DFT results

clinoenstatite (MgSiO3) [P21/c, No. 14], Mg_{Si} defect, site 4e at 0.05 0.16 0.82 by hybrid DFT (HSE06) -> ZPL position for electron capture by a center of charge -1 3.83 eV, lattice reorganization energy λ (e⁻ capture, initial q = -1) 1.36 eV, ⟨ħω⟩ (e⁻ capture, initial q = -1) 68 meV, Huang–Rhys factor (lower bound) for electron capture in the -1 charge state 19.9, classical barrier for electron capture by multiphonon emission at a center of charge -1 1.13 eV, vertical emission energy for radiative electron capture by the -1 state 2.48 eV
C10H10FNO3S [P-1] by r²SCAN+rVV10 shifted to the HSE06 gap -> photon energy hν at the 1 per micron onset of direct absorption 2.94 eV, theoretical absorption edge offset above Eg 0.10 eV, photon energy hν at the 10 per micron onset of direct absorption 3.24 eV, direct contribution to the absorption coefficient at 589 nm 0.00 per μm, theoretical maximum power conversion efficiency of a 0.5 μm thick solar cell from direct absorption 4.9 %
barium sulfide (BaS) [Pm-3m, No. 221], (111) surface by DFT (r2SCAN) -> E_surf 0.53 J m⁻²
BeTe [F-43m], -2.25% uniaxial strain along [110] by DFT (PBEsol) -> average volume per atom 21.8 Å3/atom
Ni9CuAl2 intermetallic [P4/mmm, No. 123] by r²SCAN + SOC -> μ_orb of Cu (spins ∥ c) 0.008 μB, local orbital moment on Cu for spin quantisation along the a axis 0.004 μB
CaSc(BO3)2 [R-3] by DFT (r2SCAN) -> volume dependence of the magnetic moment, ∂ln m/∂ln V 0.13, bulk modulus (K) 105 GPa
beta-AgI [P63mc] by B3LYP -> rigidity modulus μ of the isotropic aggregate 6.31 GPa, orientation-averaged Young's modulus 17.3 GPa, Poisson's ratio (polycrystalline average) 0.368, elastic tensor component C11 30.5 GPa, elastic tensor component C12 18.6 GPa, elastic tensor component C13 15.7 GPa; vs lab value: shear modulus = 4.39 GPa (wurtzite, 298 K, Hill average of measured single-crystal constants, ultrasonic pulse), Young's modulus = 12 GPa (β), Poisson's ratio = 0.413 (wurtzite, 298 K, Hill average of measured single-crystal constants, ultrasonic pulse), C11 = 29.3 GPa (wurtzite, 298 K), C12 = 21.3 GPa (β, single crystal, 298 K, constant electric field), C13 = 19.6 GPa (β, single crystal, 298 K, constant electric field)
NiRh6Pt intermetallic [P4/mmm, No. 123] by DFT (r2SCAN) -> formation enthalpy 0.01 eV per atom